DFT results

La₇Ge₃ (No. 186) by r2SCAN meta-GGA -> E_f -0.70 eV per atom
In4P3As (R3m) by r²SCAN+D4 (remark: doubtful: it includes the strain energy of another functional's geometry) -> E_f -0.37 eV per atom
RuMn₅ (No. 65) by r2SCAN meta-GGA -> E_f -0.09 eV per atom
AgLi₂RbBr₄ (No. 121) by r²SCAN+rVV10 -> E_f -1.40 eV per atom
PtLa₂O₂ (No. 139) by r2SCAN meta-GGA -> E_f -2.82 eV per atom
Sn₃Te₂Se (No. 62) by r²SCAN+rVV10 -> E_f -0.33 eV per atom
MgNiAs (No. 216) by PET-OMat-S (machine-learned potential) -> E_f -0.41 eV per atom
K2Mn(SO4)2·2H2O (P-1) by vdW-DF3-opt2 -> E_f -1.57 eV per atom [lab value: K2Mn(SO4)2(H2O)2 (phase not stated): formation enthalpy -743.7 kcal/mol, or -1.697 eV/atom (298 K)]
Al₂In₃NSb₄ (No. 44) by r2SCAN meta-GGA -> E_f -0.23 eV per atom
InPbCsBr₄Cl₂ (No. 5) by SevenNet-l3i5 (machine-learned potential) -> E_f -1.27 eV per atom
NiHgLi₂F₆ (No. 14) by r²SCAN+U -> E_f -2.40 eV per atom
Al₃Y₈Ge₉ (No. 12) by r2SCAN meta-GGA -> E_f -0.82 eV per atom
InCoFeHf (No. 216) by DFT-LDA -> E_f -0.30 eV per atom
VHf₂B₂ (No. 127) by r2SCAN meta-GGA -> E_f -0.68 eV per atom
Ga₃Co₈Mn₄Ge (No. 166) by r2SCAN meta-GGA -> E_f -0.24 eV per atom
quadruple perovskite Fe₄Cu₃CaO₁₂ (No. 204) by r²SCAN+U -> E_f -1.40 eV per atom
MnLiF₅ (No. 59) by r²SCAN+U -> E_f -2.69 eV per atom
OsCdBr₆ (No. 12) by r²SCAN+rVV10 -> E_f -0.48 eV per atom
Au₆ScCa₅ (No. 65) by r2SCAN meta-GGA -> E_f -0.81 eV per atom
Ti₃Lu₄O₁₂ (No. 1) by r2SCAN meta-GGA -> E_f -3.64 eV per atom
AlPtCoTa (No. 51) by r2SCAN meta-GGA -> E_f -0.41 eV per atom
C₁₆H₁₆CuN₄O₈ (No. 2) by r²SCAN+rVV10 -> E_f -0.39 eV per atom
YbAu2 (I4/mmm) by r2SCAN meta-GGA -> E_f -0.82 eV per atom
Ni(BrO₄)₂·6H₂O (No. 147) by r²SCAN+rVV10 -> E_f -0.65 eV per atom